## AlInLaGe₂ (P3m1, No. 156)
PET-OMat-S (machine-learned potential) results
unit cell volume: 124.6 Å³
number of formula units Z: 1

## Mo₃Gd₂O₁₂ (Pba2, No. 32)
r2SCAN results
conventional cell volume (Z = 4): 1164 Å³
volume per atom: 17.12 Å³

## MoGeO4 (P-421m)
r2SCAN results
unit cell volume (12 atoms): 125.0 Å³
volume per atom: 10.41 Å³

## Nb₂TiZnO₈ (P2, No. 3)
r2SCAN+rVV10 results
volume of the unit cell (12 atoms): 131.0 Å³